Calculated properties

Task: estimate the rev-vdW-DF2 result for Si₃I₈ (C2).
Answer: volume of the unit cell 858.7 Å³ and number of formula units Z 2

Q: What does r2SCAN+rVV10 give for K₃Ba₂NpS₆ (C2/m)?
A: The volume of the unit cell (24 atoms) is 716.4 Å³.

Q: What does optB88-vdW give for AuIn (Pm-3m)?
A: The volume of the unit cell is 43.54 Å³ and the number of formula units Z is 1.

Task: estimate the PBEsol result for SrAl₂SnSi (I4mm).
Answer: volume of the unit cell (Z = 2) 228.1 Å³

Q: What does MACE-MPA-0 (machine-learned potential) give for HfZrCS (R3m)?
A: The volume of the unit cell (hexagonal axes, Z = 3) is 184.3 Å³.

Q: What does r2SCAN give for TaSTe (F-43m)?
A: The volume of the unit cell is 1189 Å³, the number of formula units Z is 16 and the volume per atom is 24.77 Å³.

Task: estimate the PBEsol result for MgGeN2 (P3m1).
Answer: volume of the unit cell 47.93 Å³ and number of formula units Z 1

Task: estimate the rVV10 result for NbHgI₄ (C2/m).
Answer: volume of the unit cell 446.9 Å³ and number of atoms in the cell 12

Q: What does r2SCAN give for wurtzite-derived Mg2SbN3 (Cmc21)?
A: The volume of the unit cell is 324.0 Å³ and the number of formula units Z is 4.

Task: estimate the HSEsol result for Ra₂SnBr₃Cl₃ (P2₁/c).
Answer: volume of the unit cell 1119 Å³, number of atoms in the cell 36 and volume per atom 31.09 Å³

Task: estimate the PET-OMat-S (machine-learned potential) result for GaBP2 (P-4m2).
Answer: volume of the unit cell (4 atoms) 63.67 Å³ and volume per atom 15.92 Å³

Task: estimate the HSE06 result for CsK₃F₄ (I-43m).
Answer: volume of the unit cell 1377 Å³ and number of atoms in the cell 64